When Nb as a dilute alloying solute in Ba1 Ge2 Mg2 [I4/mmm] is calculated with r2SCAN (remark: it replaces Mg), the heat of solution at saturation is 0.89 eV, the change of volume is -4.0 Å³ per solute atom and the solute moment is 0.3 μB.
When Au as a dilute alloying solute in ZrAl3-type MnPd<sub>3</sub> is calculated with r2SCAN (remark: it replaces Pd), the heat of solution at saturation is 0.02 eV and the change of volume is 2.6 Å³ per solute atom.
When the dilute O<sub>N</sub> defect in antiperovskite Ti<sub>3</sub>InN is calculated with r2SCAN, the heat of solution at saturation is 0.33 eV and the change of volume is 0.5 Å³ per solute atom.
When Si as a dilute alloying solute in Mn6 Sc1 Sn6 [P6/mmm] is calculated with r2SCAN (remark: it replaces Sn), the heat of solution at saturation is 0.58 eV and the change of volume is -12.2 Å³ per solute atom.
We ran r2SCAN on P as a dilute alloying solute in Fe9 La1 Si4 [I4/mcm] (remark: it replaces Si) and found that its heat of solution at saturation is 1.52 eV and its change of volume is -0.2 Å³ per solute atom.
We ran r2SCAN on Mn as a dilute alloying solute in Nb5 Te4 [I4/m] (remark: it replaces Nb) and found that its heat of solution at saturation is 0.42 eV, its change of volume is -0.5 Å³ per solute atom and its solute moment is 3.9 μB.